Computed values

TiSrN2 (space group P4/nmm, #129) was studied in DFT-r2SCAN, where its highest infrared-active longitudinal optical mode frequency equals 848 1/cm.

Within r2SCAN+U and HSE06, MoVF6 (space group R-3, #148) is found to have a highest infrared-active longitudinal optical mode frequency of 658 1/cm.

CuLa3O6 (space group Cmc21, #36) was studied in r2SCAN and HSE06, where its highest infrared-active longitudinal optical mode frequency equals 595 1/cm.

Ni4Ti3Sb4 (space group I-42m, #121) was studied in DFT-r2SCAN, where its highest infrared-active longitudinal optical mode frequency equals 296 1/cm.

Within r2SCAN and HSE06, CaGeIrO6 (space group P-31c, #163) is found to have a highest infrared-active longitudinal optical mode frequency of 722 1/cm.

Within DFT-r2SCAN, Mg2TaN3 (space group Cmc21) is found to have a highest infrared-active longitudinal optical mode frequency of 873 1/cm.

MnCa2F6 (space group P42/mnm, #136) was studied in r2SCAN+U and HSE06, where its highest infrared-active longitudinal optical mode frequency equals 504 1/cm.

MoCaO3 (space group P21/c, #14) was studied in r2SCAN+U and HSE06, where its highest infrared-active longitudinal optical mode frequency equals 717 1/cm.